Within r2SCAN+U, PrCu3Fe4O12 (Im-3) (at 600 K) is found to have a lattice thermal conductivity κ_l in the absence of isotopic disorder of 5.7 W/m·K, a constant-volume heat capacity of 3.78 MJ/(m³ K), a heat-capacity-weighted anharmonic phonon linewidth as a percentage of frequency of 3.2 and a cubic anharmonic force as a percentage of the harmonic force at classical thermal displacements of 20.